compound, functional, conventional cell volume (Z = 4) [Å³]
cubic CeO₂, r2SCAN, 160.8